Computed values

With DFT (PBEsol), we obtain for intermetallic CrPd$_2$ in P2$_1$/m (+2.4% biaxial strain parallel to (001)) a lattice parameter a of 3.850 Å, a cell length b of 4.000 Å, a c-axis lattice parameter of 5.893 Å, a ρ of 10.24 g cm⁻³, a mean nearest-neighbour (NN) spacing of 2.638 Å and a shortest center-to-vertex distance in the Pd coordination polyhedron of 2.634 Å.